Calculated properties

r2SCAN meta-GGA predicts that B8 AlP has an a-axis resistivity at 300 K of 44 μΩ cm and an electrical resistivity along the c axis at 300 K of 25 μΩ cm.